Simulation summary

Task: estimate the GGA-PBE result for Al (space group Fm-3m).
Answer: unit cell volume (4 atoms) 65.88 Å³